DFT results

TiFeRhAl (space group F-43m)
functional: DFT-r2SCAN
valence-band separation E$_{v1}$ − E$_{v2}$: 0.00 eV

Mn4Co11Ge5 (space group I4/m)
functional: DFT-r2SCAN
theoretical density: 8.83 g/cc
decomposition energy ΔE$_{d}$ (compound minus competing phases): -8 meV atom⁻¹
energy of cohesion: 4.44 eV per atom
DOS(E$_{F}$): 0.21 per eV per atom

B2 MnNi (space group Pm$\bar{3}$m)
functional: PET-OMat-S (machine-learned potential)
shear modulus (VRH average): 49.28 GPa
Young's modulus (Voigt–Reuss–Hill average): 134.2 GPa
Poisson's ratio (Hill): 0.362

Ca$_{5}$Si$_{2}$N$_{6}$ (space group C2/m), N$_{\mathrm{Si}}$ center, 4i site at (0.35, 0, 0.93)
functional: r2SCAN with HSE06 band edges
remark: further charges may be stable
spectral width of the emission at T = 300 K (h⁺ capture, initial q = 0): 0.69 eV

HoAl3(BO3)4 (space group R32), Zr on Ho's site, in the growth that favours it most
functional: r2SCAN with HSE06 band edges
formation energy at the VBM for charge state +1: -3.30 eV
formation energy at the VBM for charge state 0: 1.42 eV
formation energy at the VBM for charge state -1: 7.67 eV
formation energy at the VBM for charge state -2: 14.44 eV
formation energy at the VBM for charge state -3: 21.80 eV

PbS (space group Pnma), electrons
functional: PBEsol on HSE06 bands + spin-orbit coupling
a-axis drift mobility (300 K): 98 cm²/(V s)
b-axis drift mobility (300 K): 130 cm²/(V s)
drift mobility along the c axis at 300 K: 120 cm²/(V s)

InGeS$_{3}$ (space group C2/m)
functional: r2SCAN+D3(BJ)
lowest ω$_{opt}$(Γ) (< 0 if imaginary): 36.54 cm-1

TiHfS$_{4}$ (space group P2/m)
functional: HSE06 + spin-orbit coupling
intrinsic Seebeck coefficient at 600 K: 127 uV/K
intrinsic Seebeck coefficient at 900 K: 107 uV/K

zirconia on 3C-SiC
functional: dielectric-dependent PBE0
remark: a learned potential made the glass; this method failed its lab check
calculated forbidden gap width of the dielectric: 5.448 eV

tetragonal CuMnAs
functional: DFT-r2SCAN
bulk resistivity times mean free path along the axis where the product is largest: 253 ×10⁻¹⁶ Ω m²

Sc$_{6}$P$_{2}$Te$_{3}$Se (space group C2/m)
functional: DFT-r2SCAN
electric field gradient V$_{zz}$ at P: -0.40 ×10²¹ V/m²
EFG asymmetry parameter η at the P site: 0.19
electric field gradient V$_{zz}$ at Se: -2.39 ×10²¹ V/m²
EFG asymmetry parameter η at the Se site: 0.83

Cr$_{5}$Mo$_{4}$ (space group I4/mmm), (110) slab, 18.9 Å slab
functional: DFT-PBEsol
mean density of states in a window of roughly ±0.2 eV centred on E$_{F}$: 0.873 states/eV per atom

monoclinic GeP (space group C2/m)
functional: r2SCAN+rVV10 and r2SCAN
band center of the strongest IR absorption: 359 cm-1
intensity of the strongest IR band: 94.5 km/mol
total infrared intensity: 259 km/mol
maximum polar-mode LO frequency ω$_{LO}$: 384 cm-1

RuInSr$_{2}$O$_{6}$ (space group P2$_{1}$/c), temperature: 600 K
functional: DFT-r2SCAN
median mean free path Λ of thermal energy carriers: 9.4 nm
median speed of heat-carrying phonons: 3.0 km s⁻¹
median lifetime of heat-carrying phonons: 3.1 ps

MgLaNO (space group P4/mmm)
functional: DFT (LDA)
lowest ω$_{opt}$(Γ) (< 0 if imaginary): -245.1 cm-1

RhCo2Ru2Al5 (space group P4/mmm)
functional: DFT-PBEsol
remark: without LO-TO splitting
highest phonon wavenumber at q = 0 (without LO–TO splitting): 409 cm-1

In$_{5}$TlBr$_{6}$ (space group C2/m)
functional: r2SCAN+rVV10
atomic volume: 35.3 Å3/atom

Ba2Hf3O8 (space group C2/m), F on O's site, site 8j at 0.09 0.22 0.89
functional: r2SCAN with HSE06 band edges
ZPL energy for hole capture by the 0 charge state: 4.93 eV
relaxation energy E$_{rel}$ (hole capture, initial charge 0): 1.25 eV
mean phonon energy ħω for hole capture at q = 0: 57 meV
Huang–Rhys factor S (lower bound, hole capture, q = 0): 22.1
classical hole capture barrier from the configuration coordinate diagram (initial charge 0): 2.70 eV
emission peak energy for radiative hole capture in charge state 0: 3.68 eV

2H-WS2 (space group P63/mmc), Ge on W's site
functional: r2SCAN+rVV10 with HSE06 band edges
ZPL energy for hole capture by the -2 charge state: 0.91 eV
relaxation energy E$_{rel}$ (hole capture, initial charge -2): 0.04 eV
emission peak energy for radiative hole capture in charge state -2: 0.88 eV
spectral width of the emission at T = 300 K (h⁺ capture, initial q = -2): 0.10 eV

SrYF5 (space group C2/c), La on Sr's site
functional: r2SCAN with HSE06 band edges
(+/0) donor level above the valence band: 8.26 eV
(+/0) donor level below the conduction band: 1.23 eV
(0/-) acceptor level above the valence band: 8.72 eV
(0/-) acceptor level below the conduction band: 0.77 eV

AgBS$_{2}$ (space group R3c), (11$\bar{2}$0) slab, Ag-terminated, with AgS beneath, from the bulk band edges
functional: DFT-r2SCAN
E$_{vac}$ − E$_{VBM}$: 5.28 eV

Cd3SeS2 (space group Fdd2)
functional: r2SCAN+rVV10
average on-site IFC (Cd): 95 N/m
average on-site IFC (Se): 123 N/m
average on-site IFC (S): 126 N/m

AgBaBr$_{3}$ (space group C2/m)
functional: r2SCAN+rVV10
DOS effective mass m$_{d}$* of the conduction band: 0.36 m_0
effective density of states at the conduction band edge at 300 K: 5.4e+18 per cm³
energy separation to the next conduction band: 0.78 eV
hole effective mass m$_{p}$*: 1.3 m_0
DOS effective mass m*$_{DOS}$ (holes): 1.7 m_0
hole effective density of states (Nv) at 300 K: 5.4e+19 per cm³

InLa$_{2}$Si$_{2}$ (space group Immm)
functional: DFT-r2SCAN
atomic volume: 25.3 Å3/atom